Calculated properties

With HSE06, we obtain for Nb3Pt4 in I4/mmm a cell volume of 229.4 Å³ and a number of formula units Z of 2.
With HSE06, we obtain for CsMg5Ge2Sb in P42/mnm a cell volume (36 atoms) of 1012 Å³.
With MACE-MPA-0 (machine-learned potential), we obtain for TiMoN2 in P-3m1 a cell volume (4 atoms) of 39.66 Å³.
Calculations on Nb2AsP in Imm2 with r2SCAN yield a cell volume of 134.2 Å³ and a number of formula units Z of 2.
Calculations on Sc3Ag4Al4 in Immm with r2SCAN yield a cell volume (22 atoms) of 403.9 Å³ and a volume per atom of 18.36 Å³.
Calculations on CuAlS2 in R-3m with HSE06 yield a cell volume (hexagonal axes, 12 atoms) of 223.7 Å³.
With HSEsol, we obtain for CdZn3S4 in P-43m a cell volume of 164.2 Å³, a number of atoms in the cell of 8 and a volume per atom of 20.53 Å³.
Calculations on SnGeSi2 in I-42d with r2SCAN yield a cell volume of 385.6 Å³ and a number of atoms in the cell of 16.
With optB88-vdW, we obtain for half-Heusler HfPtSn a cell volume (Z = 4) of 258.8 Å³ and a volume per atom of 21.57 Å³.
With MACE-MPA-0 (machine-learned potential), we obtain for Pb2ZrNbO6 in Pmm2 a cell volume of 148.2 Å³, a number of formula units Z of 1 and a volume per atom of 14.82 Å³.
Calculations on fresnoite-type Ba2VSi2O8 with r2SCAN yield a cell volume (26 atoms) of 378.0 Å³.
Calculations on Co3NiAl2 in Amm2 with SevenNet-l3i5 (machine-learned potential) yield a cell volume (Z = 2) of 139.2 Å³.
With PBE+D3(BJ), we obtain for Cr2O3S3 in Cmm2 a cell volume (Z = 2) of 396.1 Å³.
Calculations on Na2WO4 in Cmcm with PBE yield a cell volume of 444.3 Å³ and a number of atoms in the cell of 28.
Calculations on HfSi in P63/mmc with MACE-MPA-0 (machine-learned potential) yield a cell volume (Z = 2) of 93.68 Å³.
With SevenNet-l3i5 (machine-learned potential), we obtain for V4Cr in I4/m a cell volume (10 atoms) of 129.6 Å³.
Calculations on LaMnC2 in Amm2 with r2SCAN yield a cell volume (8 atoms) of 117.1 Å³ and a volume per atom of 14.64 Å³.
Calculations on AcBiTe in P4/nmm with rev-vdW-DF2 yield a cell volume of 209.8 Å³, a number of formula units Z of 2 and a volume per atom of 34.96 Å³.
Calculations on NaK3Br4 in Cmmm with LDA yield a cell volume (16 atoms) of 492.5 Å³.
With r2SCAN, we obtain for Na3TiF7 in R3m a cell volume (hexagonal axes, 33 atoms) of 419.4 Å³.
Calculations on TiZn in P4/mmm with r2SCAN yield a cell volume of 30.76 Å³, a number of formula units Z of 1 and a volume per atom of 15.38 Å³.
Calculations on Ba2BiNbO6 in R-3 with CHGNet 0.3.0 (machine-learned potential) yield a cell volume (hexagonal axes) of 490.7 Å³ and a number of atoms in the cell of 30.
With WC, we obtain for Li2TlCl3 in P-4m2 a cell volume of 138.4 Å³ and a number of formula units Z of 1.
With r2SCAN+rVV10, we obtain for WSi2O7 in P21 a cell volume (40 atoms) of 503.6 Å³.
With r2SCAN, we obtain for La2AlNbO6 in P-1 a cell volume (Z = 1) of 122.2 Å³ and a volume per atom of 12.22 Å³.
Calculations on AgAl in R-3m with PET-OMat-S (machine-learned potential) yield a cell volume (hexagonal axes, Z = 3) of 101.3 Å³.
With HSE06, we obtain for CaCu2GeS4 in I-42m a cell volume (16 atoms) of 333.0 Å³.
Calculations on In4AlN3P2 in R3m with r2SCAN yield a cell volume (hexagonal axes) of 542.6 Å³, a number of atoms in the cell of 30 and a volume per atom of 18.09 Å³.
Calculations on CdHgZnSe3 in P3m1 with PBE yield a cell volume of 168.1 Å³, a number of atoms in the cell of 6 and a volume per atom of 28.02 Å³.
Calculations on TiVWFeCo8 in Cm with PBEsol yield a cell volume of 260.4 Å³, a number of atoms in the cell of 24 and a volume per atom of 10.85 Å³.
With HISS, we obtain for Ag2ZnSiS4 in I-4 a cell volume (16 atoms) of 333.3 Å³.
With r2SCAN+U, we obtain for RbPuRuO6 in Imma a cell volume (Z = 4) of 579.2 Å³.